DFT results

Q: What does r²SCAN give for Y4TlIn3 (space group P4/mmm, #123)?
A: The n(Y 4d) per atom summed over filled states is 2.1, the normalized first moment of the occupied Y 4d projected density of states about EF is -2.03 eV, the n(Tl 6s) per atom summed over filled states is 1.3, the normalized first moment of the occupied Tl 6s projected density of states about EF is -7.13 eV, the n(Tl 6p) per atom summed over filled states is 2.2 and the normalized first moment of the occupied Tl 6p projected density of states about EF is -2.17 eV.

Task: estimate the r2SCAN with HSE06 band edges result for a substitutional N atom in lonsdaleite Ge (Δμ at the growth limit of lowest defect ΔHf).
Answer: defect formation energy ΔHD,q (q = +1, EF = EV) 3.69 eV, defect formation energy ΔHD,q (q = 0, EF = EV) 3.47 eV and defect formation energy ΔHD,q (q = -1, EF = EV) 3.59 eV

Q: What does HSE06 with spin–orbit coupling give for the interface of AlAs with GaAs1−xSbx (x = 0.6875) (substrate: In0.25Ga0.75As(001))?
A: The Ec(GaAs0.3125Sb0.6875) - Ec(AlAs) is 0.156 eV, the Ev(AlAs) - Ev(GaAs0.3125Sb0.6875) is -1.27 eV, the calculated band gap of AlAs is 1.84 eV and the calculated band gap of GaAs0.3125Sb0.6875 is 0.727 eV.

Q: What does r²SCAN give for Ir2Zn2Ga (space group P4/mbm)?
A: The Ir 5d PDOS at EF (states/eV/Ir atom) is 0.34, the Zn 3d PDOS at EF (states/eV/Zn atom) is 0.007, the Ga 4s PDOS at EF (states/eV/Ga atom) is 0.035 and the Ga 4p PDOS at EF (states/eV/Ga atom) is 0.21.

Q: What does r²SCAN give for a La6Te3SeS2(010) slab (space group C2/m, #12) (19.3 Å thin film)?
A: The average DOS within approximately ±0.2 eV of the Fermi level is 0.582 states/eV per atom.

Task: estimate the r²SCAN result for SrZnGa2Si (space group Imm2).
Answer: n(Zn 3d) per atom summed over filled states 10, normalized first moment of the occupied Zn 3d projected density of states about EF -7.74 eV, n(Ga 4s) per atom summed over filled states 1.2, normalized first moment of the occupied Ga 4s projected density of states about EF -7.02 eV, n(Ga 4p) per atom summed over filled states 2.6 and normalized first moment of the occupied Ga 4p projected density of states about EF -3.56 eV

Q: What does r2SCAN+rVV10 with HSE06 band edges give for CdCl2 (0001) deposited on trigonal La2O3 (0001), coincidence cell 3?
A: The Ev(CdCl2) - Ev(La2O3) is -2.46 eV and the Ec(CdCl2) - Ec(La2O3) is -2.87 eV.

Q: What does r²SCAN give for BaAgW2O8 (space group P-1, #2)?
A: The formation energy relative to the convex hull is 40 meV per atom, the cohesive energy of the solid is 5.83 eV/atom, the theoretical density is 6.71 g/cm^3 and the energy of formation including the spin-orbit interaction is -2.191 eV/atom.

Task: estimate the M08-HX result for Rb2LiAlF6 (space group Fm-3m, #225).
Answer: calculated smallest valence-to-conduction band gap at the same k-point 12.80 eV

Task: estimate the r²SCAN result for Fe2RhAu (space group P4/mmm).
Answer: interband imaginary permittivity ε″ at 0.5 eV 28, interband imaginary permittivity ε″ at 0.75 eV 20, interband imaginary permittivity ε″ at 1 eV 21, interband imaginary permittivity ε″ at 1.25 eV 22, interband imaginary permittivity ε″ at 1.5 eV 30 and interband imaginary permittivity ε″ at 2 eV 27

Q: What does HSE06 give for Ta3Cr8In (space group P3m1, #156)?
A: The calculated bandgap is 0.00 eV.

Task: estimate the MACE-MPA-0 (machine-learned potential) result for a neutral Hf vacancy (12-fold site) in Hf6GaBi2 (space group P-62m) (27-atom cell, from the pure elements).
Answer: ΔEf 1.55 eV

Q: What does r²SCAN give for Ba3Zn2Ga4 (space group C2/m, #12)?
A: The C46 is -6.1 GPa.

Task: estimate the r²SCAN result for Sr2MgZn3Al4 (space group P-4m2).
Answer: C11 95.3 GPa, C12 20.2 GPa, C13 43.5 GPa, C33 82.8 GPa, C44 44.1 GPa and C66 36.0 GPa

Task: estimate the r²SCAN result for CuC2N8·H2O (space group C2/c, #15).
Answer: conduction-band effective mass 20.00 m_0

Q: What does r²SCAN give for CrZn5 (space group P-62m, #189)?
A: The first-neighbor distance r(Zn–Zn) is 2.67 Å and the nearest-neighbour Cr–Zn distance is 2.73 Å.

Q: What does PBEsol give for KAgC2 (space group P4/mmm, #123) (-1.5% (110) biaxial strain)?
A: The wavenumber of the lowest-lying optical phonon at the Brillouin zone centre (negative if imaginary) is 63.43 cm⁻¹.

Q: What does derived from HSE06 and from r2SCAN's bands fitted to HSE06's (with spin-orbit coupling) give for B2O3 (space group Cmcm)?
A: The calculated band gap including spin-orbit coupling is 7.33 eV.
As measured, B2O3 (amorphous) has an optical gap of 7.2 eV (UV absorption edge).

Task: estimate the r²SCAN result for a MgIrAsO6(0001) slab (space group P-31c, #163) (outermost layer a half layer of Mg, subsurface 3 O).
Answer: workfunction 7.23 eV

Q: What does r2SCAN with HSE06 band edges give for a substitutional Mg impurity at the Ga site in ordered Ga0.25Al0.75N (space group P-43m, #215) (remark: further charges may be stable)?
A: The (−/0) acceptor level above the valence band is 1.13 eV and the (−/0) acceptor level below the conduction band is 3.50 eV.

Q: What does r2SCAN with spin–orbit coupling give for TlBaScF6 (space group P312, #149)?
A: The r2SCAN band gap with spin-orbit coupling is 4.63 eV.

Q: What does r²SCAN give for Nb3Sb(PO4)6 (space group R3, #146) (remark: signs depend on the cell's orientation)?
A: The bare electronic contribution to r33 is -1.37 pm/V, the bare electronic contribution to r22 is 1.51 pm/V, the bare electronic contribution to r41 is 0.00 pm/V, the bare electronic contribution to r11 is -0.24 pm/V, the bare electronic contribution to r13 is 0.66 pm/V and the bare electronic contribution to r51 is 0.69 pm/V.

Q: What does r²SCAN give for hcp Tm?
A: The n(Tm 5d) per atom summed over filled states is 2.0 and the normalized first moment of the occupied Tm 5d projected density of states about EF is -1.11 eV.

Task: estimate the r²SCAN result for CoRu2Ga3 (space group P4/mmm, #123).
Answer: shear modulus of elasticity 99.3 GPa, Young's modulus E 256 GPa, Poisson's ratio 0.29, theoretical density 10.1 g/cm^3, bulk modulus 200 GPa and elastic anisotropy index Aᵁ 0.22